r²SCAN+rVV10 gives SbSe$_2$Zr$_2$ (R$\bar{3}$m, #166) an interband contribution to ε$_2$ at 0.5 eV of 27, an interband contribution to ε$_2$ at 0.75 eV of 24, an interband contribution to ε$_2$ at 1 eV of 13, an interband contribution to ε$_2$ at 1.25 eV of 10, an interband contribution to ε$_2$ at 1.5 eV of 9.0 and an interband contribution to ε$_2$ at 2 eV of 9.7. r²SCAN gives In$_4$Ni$_2$Y$_3$ (P$\bar{6}$, #174) an interband contribution to ε$_2$ at 3 eV of 16 and an interband contribution to ε$_2$ at 5 eV of 7.1. r²SCAN gives In$_8$Pd$_4$Y (I4/mmm, #139) an interband contribution to ε$_2$ at 0.5 eV of 62, an interband contribution to ε$_2$ at 0.75 eV of 38, an interband contribution to ε$_2$ at 1 eV of 37, an interband contribution to ε$_2$ at 1.25 eV of 32, an interband contribution to ε$_2$ at 1.5 eV of 32 and an interband contribution to ε$_2$ at 2 eV of 22. r²SCAN predicts that Au$_4$La$_2$Si$_3$Zn (P$\bar{4}$m2, #115) has an interband contribution to ε$_2$ at 3 eV of 12 and an interband contribution to ε$_2$ at 5 eV of 7.5. r²SCAN gives Ba$_3$Ge$_2$Sn$_2$ (Immm, #71) an interband contribution to ε$_2$ at 0.5 eV of 27, an interband contribution to ε$_2$ at 0.75 eV of 26, an interband contribution to ε$_2$ at 1 eV of 11, an interband contribution to ε$_2$ at 1.25 eV of 9.1, an interband contribution to ε$_2$ at 1.5 eV of 7.4 and an interband contribution to ε$_2$ at 2 eV of 8.6. r²SCAN predicts that BaMg$_3$Y$_2$ (P4/mmm, #123) has an interband contribution to ε$_2$ at 3 eV of 7.5 and an interband contribution to ε$_2$ at 5 eV of 4.6. r²SCAN predicts that Nb$_6$PtRu (Pm$\bar{3}$, #200) has an interband contribution to ε$_2$ at 0.5 eV of 108, an interband contribution to ε$_2$ at 0.75 eV of 81, an interband contribution to ε$_2$ at 1 eV of 64, an interband contribution to ε$_2$ at 1.25 eV of 57, an interband contribution to ε$_2$ at 1.5 eV of 49 and an interband contribution to ε$_2$ at 2 eV of 37. r²SCAN predicts that CoFeRh$_2$ (I$\bar{4}$m2, #119) has an interband contribution to ε$_2$ at 3 eV of 17 and an interband contribution to ε$_2$ at 5 eV of 6.2. r²SCAN+U predicts that Ra2AmWO6 (Fm-3m) has an interband contribution to ε$_2$ at 3 eV of 0.01 and an interband contribution to ε$_2$ at 5 eV of 3.3. r²SCAN predicts that Cu$_2$Pt$_3$Sc$_2$ (C2/m, #12) has an interband contribution to ε$_2$ at 0.5 eV of 61, an interband contribution to ε$_2$ at 0.75 eV of 41, an interband contribution to ε$_2$ at 1 eV of 26, an interband contribution to ε$_2$ at 1.25 eV of 24, an interband contribution to ε$_2$ at 1.5 eV of 24 and an interband contribution to ε$_2$ at 2 eV of 17. r²SCAN predicts that Zr8Co2Pt (C2/m) has an interband contribution to ε$_2$ at 3 eV of 18 and an interband contribution to ε$_2$ at 5 eV of 11. r²SCAN gives Ba3Ag2Ga9 (Immm) an interband contribution to ε$_2$ at 3 eV of 14 and an interband contribution to ε$_2$ at 5 eV of 4.9.